Calculated properties

formula  symmetry  method  unit cell volume (12 atoms) [Å³]
AuP3Si2  Imm2  r2SCAN meta-GGA  229.1